Q: What does r2SCAN+rVV10 give for Ru$_2$Al$_3$ intermetallic [I4/mmm] (applied [100]–[001] shear of +2.25%)?
A: The DOS near E$_F$ (about ±0.2 eV) is 0.249 states/eV per atom.

Q: What does PBEsol+SOC give for barium ruthenium iron sulfide (Ba$_2$RuFeS$_6$) [Fm-3m]?
A: The DOS near E$_F$ (about ±0.2 eV) is 0.932 states/eV per atom, the largest atomic spin magnetic moment is 2.822 μB and the largest absolute orbital contribution to an atom's magnetic moment is 0.049 μB.

Task: estimate the LDA result for ZrAg2In [F-43m].
Answer: DOS near E$_F$ (about ±0.2 eV) 0.467 states/eV per atom and mean Fermi velocity ⟨v$_F$⟩ 4.794 10⁵ m/s

Task: estimate the optB86b-vdW result for Sc$_3$SeS$_2$(001) [Immm] (5.6 Å thick layer).
Answer: DOS near E$_F$ (about ±0.2 eV) 0.925 states/eV per atom